Simulation summary

- hexagonal diamond Si, +0.5% [0001] uniaxial strain: HSE12 minimum optical phonon frequency ω_min at the Γ point (imaginary modes negative) 114.0 cm-1
- Sn5Co3Si (space group #12): r²SCAN average energy of a set of vacancies 1.22 eV
- CaCu2BS4 (space group I-42m): r²SCAN free-carrier plasma frequency 2.35 eV, √⟨v_F²⟩ 2.57 ×10⁵ m/s, figure of merit ρ_0λ 25.7 ×10⁻¹⁶ Ω m², minimum plasma frequency 2.24 eV, maximum plasma energy ħω_p 2.40 eV, ρλ along the most favorable axis 24.5 ×10⁻¹⁶ Ω m²
- a-Sn0.49In0.35Ge0.16O1.82: r2SCAN+rVV10 (remark: a learned potential made the glass) c_v (harmonic, 500 K) 0.451 kJ/(kg K), c_v (harmonic, 600 K) 0.467 kJ/(kg K)
- gamma-GaSe: HSE06+D3 minimum optical phonon frequency ω_min at the Γ point (imaginary modes negative) 58.95 cm-1
- Al2Ga3La2 (space group #63): r²SCAN Fermi-level density of states 0.40 per eV per atom
- SrFePO4F2 (space group #14): r2SCAN+U shifted to the HSE06 gap E_onset (direct absorption, α = 1/μm) 3.78 eV, calculated onset–gap separation (E_onset − E_gap) 0.16 eV, E_onset (direct absorption, α = 10/μm) 4.06 eV, 589 nm absorption coefficient due to k-conserving transitions 0.00 per μm, ideal solar cell efficiency η (thickness L = 0.5 μm, direct absorption) 0.4 %
- GaAg2Ba (space group #166): r²SCAN Fermi-level density of states 0.51 per eV per atom
- Pd9BaCs5Se12 (space group #67): r²SCAN shear modulus G 9 GPa, modulus of elasticity in tension 24 GPa
- Sr3ZnGa (space group Cmcm): r2SCAN+rVV10 elastic tensor component C44 14.0 GPa, elastic tensor component C55 17.1 GPa, elastic tensor component C66 16.3 GPa
- ZnHg2O3 (space group #36), p-type carriers: r2SCAN+SOC (remark: The undoped crystal's own electrons and holes change the coefficient by 10 μV/K or more up to 10²⁰ per cm³ at 300 K, up to 10²⁰ at 600 K and up to 10²¹ at 900 K, and the second set's often at heavier doping and lower temperature too. Those values, of which some even have their sign reversed, hang on the gap, and on giving electrons and holes the same relaxation time. r2SCAN usually makes a gap too narrow. HSE06 gives these bands a gap of 0.08 eV) largest ratio of power factor to scattering time at room temperature with a thermopower of at least 100 μV/K in magnitude 7.0 ×10¹⁰ W/(m K² s)
- NiP4O11 (space group #14), (100) slab, O termination above P, from the bulk band edges: HSE surface electron affinity χ 3.4 eV
- Ti2SSeTe2 (space group P3m1): r2SCAN+D3(BJ) crystallographic density D_x 5.356 g cm⁻³, mean distance to the closest neighbouring atom 2.591 Å, cell parameter a 3.610 Å, length of lattice vector c 25.38 Å, avg. 1NN shell distance (Ti site) 2.600 Å
- C12H8Cl6O2 (space group #2): HSE calculated E_g (direct) 4.47 eV, calculated band-gap energy (incl. SOC) 4.44 eV
- Au3CuY2Mg2 (space group #107): HSE formation energy from the elements -0.6 eV per atom
- Sr3AgAl4 (space group Pmmn): r²SCAN ε″ (interband, 0.5 eV) 23, ε″ (interband, 0.75 eV) 19, ε″ (interband, 1 eV) 26, ε″ (interband, 1.25 eV) 24, ε″ (interband, 1.5 eV) 22, ε″ (interband, 2 eV) 19
- Cu7TlS4 (space group #85): r²SCAN energy above the ground-state hull 26 meV/atom, E_coh per atom 3.66 eV per atom, crystallographic density D_x 6.54 g cm⁻³, spin-orbit-corrected formation energy per atom -0.221 eV per atom
- Rh2HfIn (space group I4/mmm): r²SCAN zz component of the In electric-field-gradient tensor in its principal axis system -0.81 ×10²¹ V/m², quadrupole asymmetry parameter for indium 0.00, absolute value of eQV_zz/h at the indium nucleus 15.1 MHz, max. NQR freq. (In) 2.52 MHz
- orthorhombic Bi2SiO5 (space group #36), Bi vacancy (VBi): r2SCAN with HSE06 band edges (remark: further charges may be stable) zero-phonon line for electron capture in charge state +1 2.71 eV, relaxation energy for electron capture in charge state +1 1.75 eV, mean phonon energy E_ph for capture of an electron by the +1 charge state 79 meV, classical CC-diagram barrier to nonradiative electron trapping by a defect of charge +1 0.13 eV, peak emission energy E_em for electron capture at charge +1 (if radiative) 0.96 eV, luminescence band width at room temperature for capture of an electron by the defect with charge +1 0.92 eV
- Zr4Ni2N (space group Fd-3m): r²SCAN shear modulus G 74.2 GPa, modulus of elasticity in tension 192 GPa, lateral contraction ratio ν 0.29, crystallographic density D_x 7.29 g cm⁻³, K 155 GPa, universal elastic anisotropy index 0.09
- GaZnRh2Sr2 (space group #72): r²SCAN spectral width of the indefinite-permittivity range 0.00 eV, average imaginary part of the interband relative permittivity (800–2500 nm) 32
- Y2Cu3Zn4Al (space group P-4m2): r²SCAN free-carrier plasma frequency 5.94 eV, √⟨v_F²⟩ 6.86 ×10⁵ m/s, figure of merit ρ_0λ 9.88 ×10⁻¹⁶ Ω m², minimum plasma frequency 4.36 eV, maximum plasma energy ħω_p 6.59 eV, ρλ along the most favorable axis 8.00 ×10⁻¹⁶ Ω m²
- cubic V3Ge(110)/cubic CoAl(110): r2SCAN+rVV10 work of separation W_sep 4.72 J/m^2, minimum distance across the interface d_min 2.26 Å, work function difference (film minus the substrate) -1.22 eV
- Ir5RhTi2 (space group #38): r²SCAN ⟨V_Bader⟩(Ti) 8.4 Å³, ⟨V_Bader⟩(Rh) 14.7 Å³, ⟨V_Bader⟩(Ir) 16.5 Å³
- Ca3Ni6Zn2 (space group Im-3m): r²SCAN ε″ (interband, 0.5 eV) 58, ε″ (interband, 0.75 eV) 54, ε″ (interband, 1 eV) 41, ε″ (interband, 1.25 eV) 27, ε″ (interband, 1.5 eV) 24, ε″ (interband, 2 eV) 21
- SnCoCu2S4 (space group #42): WC calculated band-gap energy 0.0 eV
- Sc3RuZn2 (space group P4/mmm): r²SCAN absolute value of eQV_zz/h at the zinc nucleus 1.46 MHz, max. NQR freq. (Zn) 0.439 MHz
- MnPb5Sb2O11 (space group #63): r2SCAN+U absolute value of eQV_zz/h at the antimony nucleus 37.6 MHz, max. NQR freq. (Sb) 10.8 MHz
- BiSnP (space group #12): r2SCAN+rVV10 ⟨V_Bader⟩(Sn) 27.0 Å³, ⟨V_Bader⟩(Bi) 32.6 Å³, ⟨V_Bader⟩(P) 21.0 Å³
- GeSi2N4 (space group #9): HSE lattice thermal conductivity κ_a at room temperature (Boltzmann transport, HSE06 hybrid functional) 78.14 W/(m K), κ_lat along the b axis at room temperature from the phonon Boltzmann equation in HSE06 74.48 W/(m K), lattice thermal conductivity along the c axis at room temperature (BTE, HSE06) 94.71 W/(m K), HSE06 BTE mean free path Λ_50 at 50% thermal conductivity accumulation at room temperature 643.4 nm, isotopically pure mean κ_L at room temperature (HSE06, BTE) 89.43 W/(m K), relative weight of the four-phonon channel in the scattering of phonons that carry heat, from HSE06-based Boltzmann transport at room temperature 1.0 %
- Cs3As2 (space group C2/c): r2SCAN+rVV10 average net Bader charge per Cs atom 0.68 e, average net Bader charge per As atom -1.01 e
- Al2Pd4YLa (space group #187): r²SCAN ρλ product along the least favorable axis 25.0 ×10⁻¹⁶ Ω m²